Calculated properties

Formula & Theory & Remark & n (λ = 1550 nm) \\
\hline
amorphous As13Te87 & r²SCAN with HSE06's shift & - & 4.903 \\
amorphous Ga29Te59S12 & r²SCAN with HSE06's shift & a learned potential made the glass & 3.809 \\
Te57Si31Ge12 glass & r²SCAN with HSE06's shift & a learned potential made the glass & 3.209 \\
amorphous Sb21Te79 & r²SCAN with HSE06's shift & a learned potential made the glass & 5.219 \\
Te62As26In12 glass & r²SCAN with HSE06's shift & a learned potential made the glass & 4.311 \\
Se65Ge30As5 glass & r²SCAN with HSE06's shift & a learned potential made the glass & 2.529 \\
Sb50S28Te22 glass & r²SCAN with HSE06's shift & a learned potential made the glass & 4.291 \\
Se45Ge35Sb20 glass & r²SCAN with HSE06's shift & a learned potential made the glass & 3.937 \\
Se86In14 glass & r²SCAN with HSE06's shift & a learned potential made the glass & 2.784 \\
Te38Ge36As26 glass & r²SCAN with HSE06's shift & a learned potential made the glass & 4.571 \\
amorphous As15Sn9Se69Te7 & r²SCAN with HSE06's shift & a learned potential made the glass & 2.970 \\
Sb53Te22S18Se7 glass & r²SCAN with HSE06's shift & a learned potential made the glass & 4.634 \\
Te84Si16 glass & r²SCAN with HSE06's shift & a learned potential made the glass & 4.137 \\
Se93Ge7 glass & r²SCAN with HSE06's shift & a learned potential made the glass & 2.561 \\
Te32As27Sb23Si18 glass & r²SCAN with HSE06's shift & a learned potential made the glass & 4.256 \\
Se79Ge21 glass & r²SCAN with HSE06's shift & a learned potential made the glass & 2.457 \\
As45Se38S17 glass & r²SCAN with HSE06's shift & a learned potential made the glass & 2.827 \\
Ge32Se29Te28Sn11 glass & r²SCAN with HSE06's shift & a learned potential made the glass & 3.927 \\
Se86As8S6 glass & r²SCAN with HSE06's shift & a learned potential made the glass & 2.672 \\
Se81Ge19 glass & r²SCAN with HSE06's shift & a learned potential made the glass & 2.485 \\
S38Ge37Sb25 glass & r²SCAN with HSE06's shift & a learned potential made the glass & 3.800 \\
Te54Sb46 glass & r²SCAN with HSE06's shift & a learned potential made the glass & 5.329 \\